DFT results

NaSn(HPO4)F [Pnma] was studied in r²SCAN+rVV10, where its area-normalized exfoliation energy equals 35.7 meV/Å^2, its E$_{exfoliation}$ equals 49 meV atom⁻¹ and its monolayer IP equals 5.46 eV.